Computed values

r2SCAN predicts that Th2OsPt3Si4 [P-4m2] has an energy above hull of 0.0 meV/atom, a cohesive energy of 6.69 eV/atom, a states at Fermi level of 0.30 per eV per atom, an unenhanced Sommerfeld coefficient of 7.0 mJ/(mol K²), a density of 12.73 g/cm³ and a formation energy with spin-orbit coupling of -1.112 eV/atom.
r²SCAN+rVV10 predicts that Y8Sb3Te4 [C2/m] has an energy above hull of 71 meV/atom, a cohesive energy of 4.91 eV/atom, a states at Fermi level of 0.45 per eV per atom, an unenhanced Sommerfeld coefficient of 16.1 mJ/(mol K²), a density of 5.82 g/cm³ and a formation energy with spin-orbit coupling of -1.363 eV/atom.